{"compound": "Sc5Si2Te2", "space_group": "Cmce, #64", "method": "r²SCAN", "total spin magnetic moment with spin-orbit coupling [μB per formula unit]": 1.94}
{"compound": "Np3CdK2O12", "space_group": "P-1, #2", "method": "r2SCAN+U", "total spin magnetic moment with spin-orbit coupling [μB per formula unit]": 0.94}
{"compound": "Pu3AlCs2O12", "space_group": "R-3m, #166", "method": "r²SCAN", "total spin magnetic moment with spin-orbit coupling [μB per formula unit]": 2.83}
{"compound": "Co4TaB2", "space_group": "Cmmm, #65", "method": "r²SCAN", "total spin magnetic moment with spin-orbit coupling [μB per formula unit]": 5.38}
{"compound": "Ti5B2Bi", "space_group": "I4/mcm, #140", "method": "r²SCAN", "total spin magnetic moment with spin-orbit coupling [μB per formula unit]": 2.29}
{"compound": "Zr6Fe2Pt", "space_group": "Immm", "method": "r²SCAN", "total spin magnetic moment with spin-orbit coupling [μB per formula unit]": 0.31}